Task: estimate the LDA result for the (10-10) surface of Sn3BiTe4 (space group R-3m) (6.6 Å film).
Answer: calculated band gap E$_g$ 0.0 eV

Task: estimate the TPSSh result for MgH2 (space group Pnma).
Answer: calculated band gap E$_g$ 3.0 eV

Q: What does HISS give for Rb$_2$Ag$_2$SeTe (space group P$\bar{6}$m2, hexagonal)?
A: The calculated band gap E$_g$ is 1.0 eV.

Task: estimate the r2SCANh result for Ag2HgGeTeS3 (space group Cm).
Answer: calculated band gap E$_g$ 0.8 eV

Task: estimate the LDA result for the (100) surface of ScNiP (space group Pnma) (9.4 Å film).
Answer: calculated band gap E$_g$ 0.0 eV

Q: What does HSE06 give for C$_{12}$H$_{12}$ErNaO$_{12}$ (space group C222$_1$, orthorhombic) (remark: 4f levels left out)?
A: The calculated band gap E$_g$ is 3.8 eV.

Q: What does HSE06 give for CoFeBi2O8 (space group Cmmm)?
A: The calculated band gap E$_g$ is 0.0 eV.

Q: What does HSE06 give for PtGeO4 (space group P2/m)?
A: The calculated band gap E$_g$ is 1.4 eV.